* zinc-blende ZnSe (F-43m): AM05 cell volume 180.8 Å³, number of atoms in the cell 8
* LaRhAs (I41md): DFT-r2SCAN cell volume (12 atoms) 264.2 Å³
* triclinic AlPOTeSe₂ (P1): SevenNet-l3i5 (machine-learned potential) cell volume 165.2 Å³, number of atoms in the cell 6, volume per atom 27.53 Å³
* Zn2CrN3 (Cmc21): DFT-r2SCAN cell volume (Z = 4) 270.7 Å³
* monoclinic Bi₅SbS₂Te₇ (Cm): MACE-MPA-0+D3(BJ) (machine-learned potential) cell volume 955.1 Å³, number of formula units Z 2
* tetragonal Pt₅PbGe (P4/nmm): DFT-r2SCAN cell volume 237.3 Å³, number of atoms in the cell 14
* monoclinic V₂Cu (P2₁/m): DFT-r2SCAN cell volume (Z = 2) 76.68 Å³
* orthorhombic thallium tetrathiophosphate (Tl₃PS₄) (Cmc2₁): r2SCAN+rVV10 cell volume (32 atoms) 867.5 Å³, volume per atom 27.11 Å³
* rhombohedral AlV₃O₆ (R3): DFT-r2SCAN (remark: not the ground state) cell volume (hexagonal axes, 30 atoms) 289.4 Å³
* NaVW2O8 (P2/c): r2SCAN+U cell volume 281.8 Å³, number of formula units Z 2
* orthorhombic BaPdAl₄ (Pmma): DFT-r2SCAN cell volume (Z = 2) 263.8 Å³, volume per atom 21.98 Å³
* trigonal MgZnS₂ (P3m1): rMS-RPBEl cell volume 87.25 Å³, number of formula units Z 1, volume per atom 21.81 Å³
* Rb3Ta(O2)4 (I-42m): DFT-r2SCAN cell volume 401.8 Å³, number of atoms in the cell 24
* L12-ordered Mn₃Ir: OFR2 cell volume (Z = 1) 49.04 Å³
* rock-salt gallium nitride: DFT (LDA) cell volume 74.35 Å³, number of atoms in the cell 8
* LiBa3Mo2O9 (P-3m1): r2SCAN+U cell volume (15 atoms) 202.7 Å³
* tetragonal LiGdMg₁₄Se₁₆ (I4/mmm): HSEsol cell volume (64 atoms) 1312 Å³
* stibiocolumbite (NbSbO₄): r2SCAN+rVV10 cell volume (Z = 4) 321.1 Å³
* triclinic KB₂PO₆ (P1̄): DFT-r2SCAN cell volume 106.3 Å³, number of formula units Z 1, volume per atom 10.63 Å³
* monoclinic Ca₄SOF₄ (C2/m): DFT-PBEsol cell volume (20 atoms) 305.2 Å³, volume per atom 15.26 Å³
* tetragonal Ga₂GeTe (I4̄2d): BEEF-vdW cell volume 454.3 Å³, number of formula units Z 4
* monoclinic ScMo₂O₆ (P2₁/c): DFT-HSE06 cell volume 203.4 Å³, number of formula units Z 2, volume per atom 11.30 Å³
* hexagonal PrCo₄B (P6/mmm): DFT-PBE cell volume (12 atoms) 155.2 Å³
* tetragonal ordered Ge₀.₅Si₀.₅O₂ (I4₁md): rigid-ion Morse (force field) cell volume 213.5 Å³, number of atoms in the cell 24, volume per atom 8.894 Å³